First-principles data

formula & space group & method & remark & result \\
\hline
Rh3In4 & R-3m & PET-OMAD-S (machine-learned potential) & - & unit cell volume (hexagonal axes, Z = 3) 379.5 Å³; volume per atom 18.07 Å³ \\
MgTaN2 & I4_1/amd & HSE06 & - & cell volume 161.3 Å³; number of formula units Z 4 \\
Na & Im-3m & PBEsol & doubtful & volume of the conventional unit cell 72.83 Å³; number of atoms in the cell 2 \\
MgTiZn & P4/nmm & PBEsol & - & conventional cell volume 103.4 Å³; number of formula units Z 2 \\
MgH2 & P4/nmm & r2SCAN & - & cell volume V (Z = 2) 50.82 Å³ \\
BaSrPBr & R3m & HSE06 & - & unit cell volume (hexagonal axes, 12 atoms) 418.4 Å³ \\
HfNi2Al5 & I4/mmm & optB88-vdW & - & cell volume V 236.7 Å³; number of atoms in the cell 16; volume per atom 14.79 Å³ \\
FeTeSe & Pmn2_1 & PET-OMat-S (machine-learned potential) & - & volume of the unit cell (6 atoms) 113.4 Å³ \\